First-principles data

According to PET-OMat-S (machine-learned potential), IrIn2 [I4/mcm] has a volume of the unit cell of 250.9 Å³ and a number of atoms in the cell of 12. According to PET-OMAD-S (machine-learned potential), HfZrTiN3 [P3m1] has a unit-cell volume of 65.06 Å³, a number of atoms in the cell of 6 and a volume per atom of 10.84 Å³. According to r2SCAN+rVV10, Zn5S3F4 [C2221] has a unit cell volume of 724.3 Å³ and a number of atoms in the cell of 48. According to r2SCAN meta-GGA, Na3NbO4 [I-42m] has a unit cell volume of 253.9 Å³, a number of atoms in the cell of 16 and a volume per atom of 15.87 Å³. According to r2SCAN+rVV10, Zn2OS [R3m] has a cell volume (hexagonal axes) of 183.6 Å³ and a number of atoms in the cell of 12. According to DFT (PBE), Ru3Sb [Pmmn] has a conventional cell volume of 124.4 Å³ and a number of formula units Z of 2. According to r2SCAN meta-GGA, Mg4Ir [I4/m] has a cell volume V (10 atoms) of 178.0 Å³ and a volume per atom of 17.80 Å³. At the HSE06 hybrid DFT level, CsLuO2 [P63/mmc] shows a volume of the conventional unit cell of 141.7 Å³ and a number of atoms in the cell of 8. According to DFT-LDA, kotulskite (PdTe) [P63/mmc] has a unit-cell volume (4 atoms) of 81.74 Å³. At the BLYP+D3 level, B3AsSb2 [P3m1] shows a cell volume of 211.3 Å³ and a number of atoms in the cell of 12. At the HSE06 hybrid DFT level, Mg3STe2 [Imm2] shows a unit cell volume of 354.9 Å³ and a number of atoms in the cell of 12. At the DFT (PBE) level, ScNbPt2Sn2 [I-42d] shows a cell volume (24 atoms) of 507.8 Å³. According to PBEsol+D3, Be2Zn2STe3 [P-4m2] has a unit cell volume (8 atoms) of 177.1 Å³. At the r2SCAN+D3(BJ) level, HfTiS2Se2 [P-3m1] shows a conventional cell volume of 131.8 Å³ and a number of formula units Z of 1. At the MACE-MPA-0+D3(BJ) (machine-learned potential) level, Hf3TiSe8 [P-4m2] shows a unit cell volume of 268.0 Å³ and a number of atoms in the cell of 12. According to r2SCAN+rVV10, SnS2 [P-3c1] has a unit cell volume of 1023 Å³ and a number of atoms in the cell of 42.